First-principles data

| Compound | Symmetry | Method | Result |
|---|---|---|---|
| KSnAs | R3m | HSE06+D3 | unit-cell volume (hexagonal axes) 267.3 Å³; number of atoms in the cell 9 |
| Cd2HgS2Te | Imm2 | MACE-MPA-0 (machine-learned potential) | unit-cell volume 355.3 Å³; number of formula units Z 2; volume per atom 29.61 Å³ |